Crystal & Symmetry & Method & Result \\
\hline
HfNb₂TaC₄ & Pmmm & PET-MAD-S 1.6 (machine-learned potential) & volume of the unit cell (8 atoms) 91.64 Å³ \\
Ru₃Cd₇ & Im3̄m & DFT-r2SCAN & unit cell volume (Z = 4) 825.1 Å³; volume per atom 20.63 Å³ \\
Au5Cu & Amm2 & EAM (force field) & unit cell volume 194.8 Å³; number of formula units Z 2; volume per atom 16.24 Å³ \\
Ba₂EuPuO₆ & P2₁/c & r2SCAN+U & unit-cell volume (Z = 2) 333.4 Å³ \\